Computed values

When AgBSe2 in #33 is calculated with r2SCAN shifted to the HSE06 gap, the calculated absorption threshold measured from the band-gap energy is 0.23 eV, the absorption threshold for vertical transitions at α = 10 μm⁻¹ is 3.41 eV, the coefficient of direct absorption for 589 nm light is 0.00 per μm and the ideal solar cell efficiency η (thickness L = 0.5 μm, direct absorption) is 5.4 %.
When SrCuSn2 in #63 is calculated with r²SCAN, the average Bader volume of Sr is 20.3 Å^3, the average Bader volume of Cu is 18.6 Å^3 and the average Bader volume of Sn is 31.5 Å^3.
When Y4SbAs2P in P2/m is calculated with r2SCAN+rVV10, the Drude plasma frequency is 1.60 eV, the r.m.s. Fermi speed is 5.47 ×10⁵ m/s, the ρ0 × λ is 109 ×10⁻¹⁶ Ω m², the smallest principal plasma frequency is 1.40 eV, the ħω_p (max) is 1.85 eV and the ρλ product along the best axis is 85.8 ×10⁻¹⁶ Ω m².
We ran HSE on the (100) surface of MgLaIrGe2 in I-4m2 (10.4 Å film) and found that its workfunction is 3.68 eV.